DFT results

CaLaPd4Ge2 (P-6m2)
functional: r²SCAN
reflectance at 450 nm: 34 %
reflectance at 550 nm: 36 %
reflectance at 633 nm: 50 %
reflectance at 650 nm: 54 %

RaMnO2Br (Cmcm)
functional: r²SCAN+U shifted to the HSE06 gap
index of refraction along a at a wavelength of 589 nm: 1.88
index of refraction along b at a wavelength of 589 nm: 1.76
real part of the refractive index for E ∥ c at 589 nm: 1.94

LaIr3Al5 (Pnma)
functional: r²SCAN
Drude plasma energy ħΩ_p: 3.13 eV
Fermi-surface rms average of vF: 3.94 ×10⁵ m/s
bulk resistivity × electron mean free path: 21.1 ×10⁻¹⁶ Ω m²
minimum plasma energy ħω_p: 1.97 eV
maximum plasma energy ħω_p: 4.64 eV
electrical resistivity times electron mean free path (ρ·λ) for transport along the best axis: 9.87 ×10⁻¹⁶ Ω m²

C15H10N4 (P-1)
functional: r²SCAN+rVV10
mean Bader atomic volume of carbon: 10.3 Å³
mean Bader atomic volume of hydrogen: 6.8 Å³
mean Bader atomic volume of nitrogen: 20.0 Å³

Lu2Ir3Ga (R-3m)
functional: r²SCAN
electrical resistivity at 300 K: 33.6 micro-ohm cm

ZnGeAsP (I212121)
functional: r²SCAN
effective mass of electrons: 0.25 m_0

1L α-In2Se3 (tetrahedral In down) in contact with Ta2Se
functional: r²SCAN+rVV10
work of adhesion W_adh for rigid separation: 0.330 J/m2
monolayer–substrate separation: 3.145 Å
contact work function: 3.766 eV
vacuum level shift on adding the 2D layer: 1.688 eV

Hg2UCl5 (I4/mmm)
functional: r²SCAN+rVV10
average Hg Bader charge: 0.26 e
average U Bader charge: 2.42 e
average Cl Bader charge: -0.59 e